## 3R-WSe2 in R3m
rev-vdW-DF2 results
unit cell volume (hexagonal axes): 189.6 Å³
number of formula units Z: 3

## PtCo$_2$RuSi$_8$ in P4/mmm, tetragonal
DFT (PBE) results
unit cell volume: 170.5 Å³
number of atoms in the cell: 12

## PtNiGd$_2$ in Amm2, orthorhombic
r2SCAN meta-GGA results
unit cell volume: 173.1 Å³
number of formula units Z: 2

## Zr$_2$SrBaO$_6$ in P4/mmm, tetragonal
MACE-MPA-0+D3(BJ) (machine-learned potential) results
unit cell volume: 148.6 Å³
number of formula units Z: 1

## SrGe3Te4 in Pm
MACE-MPA-0 (machine-learned potential) results
unit cell volume (8 atoms): 245.4 Å³

## Hf3Cu4Ge2 in P-62m
PET-OMAD-S (machine-learned potential) results
unit cell volume (Z = 1): 136.4 Å³

## cervantite (antimony tetroxide)
DFT-LDA results
unit cell volume (24 atoms): 302.9 Å³

## AlNi$_2$TaGe$_2$ in I4mm, tetragonal
HSEsol results
unit cell volume: 316.0 Å³
number of formula units Z: 4
volume per atom: 13.16 Å³

## L12 YPt3 in Pm-3m
r2SCAN meta-GGA results
unit cell volume (4 atoms): 68.76 Å³

## Y$_2$PICl$_2$ in Pmmm, orthorhombic
PET-MAD-S 1.6 (machine-learned potential) results
unit cell volume (6 atoms): 176.1 Å³

## Mo$_2$KBr$_7$ in Cmcm, orthorhombic
r2SCAN+rVV10 results
unit cell volume: 1192 Å³
number of atoms in the cell: 40

## Al$_5$IrTi in P4/mmm, tetragonal
DFT-LDA results
unit cell volume: 110.2 Å³
number of atoms in the cell: 7